Calculated properties

- AuI in P42/ncm: r2SCAN+rVV10 (remark: without LO-TO splitting) highest zone-center phonon frequency 200 cm⁻¹
- tetragonal CeC2 in I4/mmm: revPBE spin moment of Ce 0.00 μB [lab value: ordered moment = 1.74 μB (tetragonal, for Ce, 4.2 K)]
- BeAg2SnTe4 in Ama2: DFT-PBEsol formation energy -0.10 eV per atom
- Hf6InBi in Pm-3: DFT-r2SCAN bulk modulus 111 GPa
- CuCoMn4S8 in F-43m: DFT-r2SCAN unscreened plasma energy of free electrons 2.03 eV, lowest plasmon 20.53 eV, sunlight absorbed by an opaque piece 59 %, daylight through a 10 nm film 45 %, mean interband ε2 from 800 to 2500 nm 17
- AuCo2Sn2 in Pmma: DFT-PBEsol density 11.41 g/cm³, mean distance to the nearest neighbour 2.584 Å, lattice constant a 5.389 Å, lattice constant b 4.161 Å, lattice constant c 7.165 Å, mean distance from the Au site to its 12 nearest neighbours 2.842 Å
- OsAs2Se in P1: DFT-r2SCAN energy of the cheapest swap of two unlike atoms 5.38 eV
- MgRuSn2 in Cmcm: DFT-r2SCAN quadrupole coupling size (Ru) 86.4 MHz, highest NQR line (Ru) 25.9 MHz, field gradient Vzz (Sn) -14.9 ×10²¹ V/m², field gradient's asymmetry (Sn) 0.44
- Ag2InAlTe4 in I-4: r2SCAN+rVV10 (remark: without LO-TO splitting) highest zone-center phonon frequency 304 cm⁻¹
- Li8AlN in P3m1: DFT-r2SCAN width of the hyperbolic range of photon energy 0.00 eV, chroma C* 3, lightness L* 97, redness a* -2, yellowness b* 3, least plasma energy over polarisations 1.00 eV
- Ta2AuAl in Pmmm: DFT-r2SCAN quadrupole coupling size (Al) 8.96 MHz, highest NQR line (Al) 2.67 MHz
- antifluorite Be2C: DFT-r2SCAN mean longitudinal polar phonon 118 meV
- RbYTiS4 in P21/m: r2SCAN+rVV10 shifted to the HSE06 gap refractive index at 589 nm (perpendicular to the ab plane) 2.35, refractive index at 589 nm (along b) 2.41, refractive index at 589 nm (along a) 2.52
- Mg7Au2In in I4/mmm: DFT-r2SCAN unscreened plasma energy of free electrons 6.20 eV, least unscreened plasma energy over polarisations 5.46 eV, lowest plasmon 10.01 eV, plasmonic quality −ε1/ε2 at 633 nm 0.57, sunlight absorbed by an opaque piece 25 %, daylight through a 10 nm film 19 %
- interface of Sr0.5Pb0.5Hf0.75Sn0.25O3 with SrHfO3 (substrate: SrHfO3(001)): a dielectric-dependent hybrid + SOC (remark: this method failed a lab check: barrier for electrons) electron barrier from the first layer into the second 0.973 eV
- Ca2ZnSbN in P4/mmm: r2SCAN + SOC (remark: The undoped crystal's own electrons and holes change the coefficient by 10 μV/K or more up to 10²¹ per cm³ at 300 K, up to 10²¹ at 600 K and up to 10²¹ at 900 K, and the second set's often at heavier doping and lower temperature too. Those values hang on the overlap, and on giving electrons and holes the same relaxation time. r2SCAN can close a real gap. HSE06 gives these bands no gap) undoped Seebeck coefficient (300 K) 15 μV/K, undoped Seebeck coefficient (600 K) 24 μV/K, undoped Seebeck coefficient (900 K) 23 μV/K